Computed values

CaLa₂Pt intermetallic (Cmcm) | r2SCAN | (ρλ)_max (worst transport axis): 32.1 ×10⁻¹⁶ Ω m²